Simulation summary

crystal & symmetry & case & functional & frequency below which heat is carried (50%) [cm-1] & frequency below which heat is carried (90%) [cm-1] \\
\hline
Co2Pd2O7 & No. 227 & evaluated at temperature T = 300 K & r²SCAN+U & 85 & 232 \\
PdPtF6 & No. 148 & evaluated at temperature T = 300 K & r2SCAN & 53 & 96 \\
Ba6TeS5 & No. 12 & evaluated at temperature T = 600 K & r²SCAN+rVV10 & 31 & 74 \\
Mg2Mn3O8 & C2/m & at 300 K & r²SCAN+U & 97 & 222 \\
crednerite CuMnO2 & - & evaluated at temperature T = 300 K & r²SCAN+U & 63 & 221 \\
Ca2FeTaO6 & P21/c & at 600 K & r²SCAN+U & 76 & 275 \\
YPS4 & P-1 & at 600 K & r²SCAN+rVV10 & 38 & 132 \\
Cs2LiVO4 & Cmc21 & at 300 K & r2SCAN & 33 & 142 \\
Ca2BiVO6 & No. 36 & evaluated at temperature T = 300 K & r2SCAN & 45 & 337 \\
CaTiO3 & P21/c & at 300 K & r2SCAN & 70 & 228 \\
NiSb2O6 & No. 136 & evaluated at temperature T = 600 K & r²SCAN+U & 94 & 216 \\
Mn3B4 & No. 71 & evaluated at temperature T = 600 K & r2SCAN & 131 & 211 \\